Simulation summary

HSE06 hybrid DFT predicts that Fe4La2Ra2O11 (Cmmm) has a sizes of the largest moments within atomic spheres (Fe) of 3.90 μB.
r2SCAN meta-GGA predicts that Co2O5P (I4_1/amd) has a net moment of 0.00 μB/atom.
r2SCAN meta-GGA predicts that cubic Laves phase Os2La has an absorption of a small sphere in water (400 to 700 nm) of 12 μm²/μm³ and an absorption of a small sphere in water (700 to 1350 nm) of 2.2 μm²/μm³.
r²SCAN+U gives CoBa3Sb2O9 (P-3m1) (at T = 600 K) a lattice thermal conductivity within one 100 nm grain (a) of 2.2 W/(m K), a lattice thermal conductivity within one 100 nm grain (b) of 2.2 W/(m K) and a lattice thermal conductivity within one 100 nm grain (c) of 1.9 W/(m K).
r²SCAN+rVV10 predicts that C7H5Br2NO2 (P-1) has a mean Bader charge (C) of 0.17 e, a mean Bader charge (H) of 0.32 e, a mean Bader charge (O) of -0.99 e, a mean Bader charge (N) of -0.68 e and a mean Bader charge (Br) of -0.06 e.
r2SCAN meta-GGA gives PtPdCoV (I-4m2) a bulk modulus of 193 GPa.
HSE06 hybrid DFT gives YbNp(PO4)2 (C2) a computed least direct gap of 0.64 eV.
r²SCAN+SOC predicts that Be2Si2As3P (C2) has a undoped Seebeck coefficient (second, 600 K) of -51 μV/K, a undoped Seebeck coefficient (second, 900 K) of 57 μV/K, a undoped Seebeck coefficient (third, 600 K) of 172 μV/K and a undoped Seebeck coefficient (third, 900 K) of -41 μV/K.